We ran HSE06 on SnPb5O8 (space group P-1) (remark: doubtful: it includes the strain energy of another functional's geometry) and found that its energy of mixing ΔE_mix (reference states: Sn3O4 and Pb3O4, both in space group P21/c) is -103.9 meV per atom.